Simulation summary

1. ZrTiNbN3 (space group Imm2): MACE-MPA-0 (machine-learned potential) lowest zone-center optical phonon frequency (negative if imaginary) 60.94 cm-1